First-principles data

Ni7Mg4Gd8 (Amm2) was studied in r²SCAN, where its net spin moment equals 0.00 μ_B/atom.

lead(II) sulfide (Cmcm) was studied in r²SCANh, where its net spin moment equals 0.00 μ_B/atom.

Within r²SCAN+rVV10, β-potassium ditelluride is found to have a net spin moment of 0.00 μ_B/atom.

Hf2N2Se (P63/mmc) was studied in HSE, where its net spin moment equals 0.00 μ_B/atom.

Y4N2Te3 (C2/m) was studied in r²SCAN, where its net spin moment equals 0.00 μ_B/atom.

TbNaO2 (R-3m) was studied in r²SCAN (remark: 4f moments left out), where its net spin moment equals 0.00 μ_B/atom.

Within r²SCAN, ZnBa2F6 (I4/mmm) is found to have a net spin moment of 0.00 μ_B/atom.

Within r²SCAN, LiHgBF6 (P1) is found to have a net spin moment of 0.00 μ_B/atom.